Simulation summary

Pt-Sn-Bi compound Pt6SnBi in P4/mmm, #123 by DFT (r2SCAN) → Im ε_inter at ħω = 3 eV 20, Im ε_inter at ħω = 5 eV 8.3
TaNb2C2 (tantalum niobium carbide) in Immm, #71 by DFT (r2SCAN) → Im ε_inter at ħω = 0.5 eV 31, Im ε_inter at ħω = 0.75 eV 27, Im ε_inter at ħω = 1 eV 23, Im ε_inter at ħω = 1.25 eV 23, Im ε_inter at ħω = 1.5 eV 24, Im ε_inter at ħω = 2 eV 22
ZrVP (zirconium vanadium phosphide) in P4/nmm, #129 by DFT (r2SCAN) → Im ε_inter at ħω = 0.5 eV 57, Im ε_inter at ħω = 0.75 eV 36, Im ε_inter at ħω = 1 eV 28, Im ε_inter at ħω = 1.25 eV 29, Im ε_inter at ħω = 1.5 eV 30, Im ε_inter at ħω = 2 eV 23
YRh6As4 (yttrium rhodium arsenide) in P-6m2, #187 by DFT (r2SCAN) → Im ε_inter at ħω = 0.5 eV 45, Im ε_inter at ħω = 0.75 eV 27, Im ε_inter at ħω = 1 eV 19, Im ε_inter at ħω = 1.25 eV 21, Im ε_inter at ħω = 1.5 eV 21, Im ε_inter at ħω = 2 eV 22
BaBiO3 in C2/m by DFT (r2SCAN) → Im ε_inter at ħω = 3 eV 1.4, Im ε_inter at ħω = 5 eV 2.5
Zr-Cu compound Zr3Cu in P4/mmm, #123 by DFT (r2SCAN) → Im ε_inter at ħω = 0.5 eV 85, Im ε_inter at ħω = 0.75 eV 65, Im ε_inter at ħω = 1 eV 58, Im ε_inter at ħω = 1.25 eV 44, Im ε_inter at ħω = 1.5 eV 31, Im ε_inter at ħω = 2 eV 20
Co-Pd-Pt compound CoPd3Pt4 in I4/mmm, #139 by DFT (r2SCAN) → Im ε_inter at ħω = 0.5 eV 125, Im ε_inter at ħω = 0.75 eV 77, Im ε_inter at ħω = 1 eV 57, Im ε_inter at ħω = 1.25 eV 46, Im ε_inter at ħω = 1.5 eV 37, Im ε_inter at ħω = 2 eV 22
SrLaPt8B2 (strontium lanthanum platinum boride) in P6/mmm, #191 by DFT (r2SCAN) → Im ε_inter at ħω = 0.5 eV 46, Im ε_inter at ħω = 0.75 eV 30, Im ε_inter at ħω = 1 eV 37, Im ε_inter at ħω = 1.25 eV 42, Im ε_inter at ħω = 1.5 eV 30, Im ε_inter at ħω = 2 eV 24
YSc2Te4 (yttrium scandium telluride) in C2/m, #12 by r2SCAN+rVV10 → Im ε_inter at ħω = 0.5 eV 20, Im ε_inter at ħω = 0.75 eV 7.4, Im ε_inter at ħω = 1 eV 5.3, Im ε_inter at ħω = 1.25 eV 2.7, Im ε_inter at ħω = 1.5 eV 1.7, Im ε_inter at ħω = 2 eV 4.0
Sr-Mg-Au-Al compound Sr2MgAu3Al4 in P-4m2, #115 by DFT (r2SCAN) → Im ε_inter at ħω = 3 eV 8.7, Im ε_inter at ħω = 5 eV 4.9
Sr-Au-Zn compound SrAuZn in P-6m2, #187 by DFT (r2SCAN) → Im ε_inter at ħω = 3 eV 4.0, Im ε_inter at ħω = 5 eV 4.3
ScHf2Te4 (scandium hafnium telluride) in C2/m, #12 by r2SCAN+rVV10 → Im ε_inter at ħω = 3 eV 8.4, Im ε_inter at ħω = 5 eV 9.5
MgPd9Sb2 (magnesium palladium antimonide) in P4/mmm, #123 by DFT (r2SCAN) → Im ε_inter at ħω = 0.5 eV 50, Im ε_inter at ħω = 0.75 eV 59, Im ε_inter at ħω = 1 eV 57, Im ε_inter at ħω = 1.25 eV 46, Im ε_inter at ħω = 1.5 eV 40, Im ε_inter at ħω = 2 eV 31
Ca-La-Pt-Sn compound CaLaPt4Sn2 in P-6m2, #187 by DFT (r2SCAN) → Im ε_inter at ħω = 3 eV 9.2, Im ε_inter at ħω = 5 eV 7.1
Pr7Ni3 in P63mc by DFT (r2SCAN) → Im ε_inter at ħω = 3 eV 12, Im ε_inter at ħω = 5 eV 4.8
WNiIr2 in Pmmm by DFT (r2SCAN) → Im ε_inter at ħω = 3 eV 29, Im ε_inter at ħω = 5 eV 9.4
Sr2Mg6Sn3 in P-62m by DFT (r2SCAN) → Im ε_inter at ħω = 3 eV 18, Im ε_inter at ħω = 5 eV 3.4
Ho-Mg compound Ho5Mg24 in I-43m, #217 by DFT (r2SCAN) → Im ε_inter at ħω = 0.5 eV 133, Im ε_inter at ħω = 0.75 eV 81, Im ε_inter at ħω = 1 eV 42, Im ε_inter at ħω = 1.25 eV 34, Im ε_inter at ħω = 1.5 eV 28, Im ε_inter at ħω = 2 eV 16
Cu2MgSnSe4 (copper magnesium tin selenide) in P-42m, #111 by DFT (r2SCAN) → Im ε_inter at ħω = 0.5 eV 4.3, Im ε_inter at ħω = 0.75 eV 4.4, Im ε_inter at ħω = 1 eV 4.9, Im ε_inter at ħω = 1.25 eV 6.6, Im ε_inter at ħω = 1.5 eV 5.7, Im ε_inter at ħω = 2 eV 3.7
CaAu2Ge (calcium gold germanide) in Cmcm, #63 by DFT (r2SCAN) → Im ε_inter at ħω = 3 eV 16, Im ε_inter at ħω = 5 eV 5.5
SrCu9Si2 (strontium copper silicide) in I41/amd, #141 by DFT (r2SCAN) → Im ε_inter at ħω = 3 eV 10, Im ε_inter at ħω = 5 eV 5.8
ordered Y3AsTe0.5S1.5 in C2/m, #12 by DFT (r2SCAN) → Im ε_inter at ħω = 3 eV 4.5, Im ε_inter at ħω = 5 eV 7.0
Sc2Pd3In in P-3m1 by DFT (r2SCAN) → Im ε_inter at ħω = 0.5 eV 92, Im ε_inter at ħω = 0.75 eV 51, Im ε_inter at ħω = 1 eV 30, Im ε_inter at ħω = 1.25 eV 15, Im ε_inter at ħω = 1.5 eV 9.4, Im ε_inter at ħω = 2 eV 5.4
LaRh2Ge2 in P4/nmm by DFT (r2SCAN) → Im ε_inter at ħω = 3 eV 11, Im ε_inter at ħω = 5 eV 8.1
Co2RhSi2 (cobalt rhodium silicide) in P4/mbm, #127 by DFT (r2SCAN) → Im ε_inter at ħω = 0.5 eV 50, Im ε_inter at ħω = 0.75 eV 34, Im ε_inter at ħω = 1 eV 32, Im ε_inter at ħω = 1.25 eV 21, Im ε_inter at ħω = 1.5 eV 15, Im ε_inter at ħω = 2 eV 11
Au-In compound Au5In6 in C2/m, #12 by DFT (r2SCAN) → Im ε_inter at ħω = 0.5 eV 162, Im ε_inter at ħω = 0.75 eV 101, Im ε_inter at ħω = 1 eV 53, Im ε_inter at ħω = 1.25 eV 38, Im ε_inter at ħω = 1.5 eV 27, Im ε_inter at ħω = 2 eV 17
Ca-La-Ga compound Ca2LaGa6 in P6/mmm, #191 by DFT (r2SCAN) → Im ε_inter at ħω = 3 eV 14, Im ε_inter at ħω = 5 eV 8.9
Y2Pd4InGe3 (yttrium palladium indium germanide) in P-4m2, #115 by DFT (r2SCAN) → Im ε_inter at ħω = 3 eV 7.4, Im ε_inter at ħω = 5 eV 7.0
Hf-Rh-Au compound Hf2RhAu6 in C2/m, #12 by DFT (r2SCAN) → Im ε_inter at ħω = 3 eV 17, Im ε_inter at ħω = 5 eV 8.7
CaPdPtSi2 (calcium palladium platinum silicide) in I-4m2, #119 by DFT (r2SCAN) → Im ε_inter at ħω = 3 eV 6.7, Im ε_inter at ħω = 5 eV 7.5
Y-Mg-Au-Zn compound Y3Mg3Au2Zn in P-62m, #189 by DFT (r2SCAN) → Im ε_inter at ħω = 3 eV 7.7, Im ε_inter at ħω = 5 eV 6.6
Pt3ZnSi5 (platinum zinc silicide) in C2/c, #15 by DFT (r2SCAN) → Im ε_inter at ħω = 0.5 eV 76, Im ε_inter at ħω = 0.75 eV 36, Im ε_inter at ħω = 1 eV 21, Im ε_inter at ħω = 1.25 eV 15, Im ε_inter at ħω = 1.5 eV 12, Im ε_inter at ħω = 2 eV 9.5